Computed values

Task: estimate the r2SCAN meta-GGA result for Ar migration by the interstitial mechanism in GaSb (zinc-blende, charge 0).
Answer: migration energy for three-dimensional diffusion 1.27 eV